At the r2SCAN level, LaYGa2O6 [Pmc2_1] (at 600 kelvin) shows a cubic anharmonic force as a percentage of the harmonic force at classical thermal displacements of 20, a four-phonon scattering as a percentage of all scattering of heat-carrying phonons of 8 and a wave-like tunneling share of κL in percent of 30.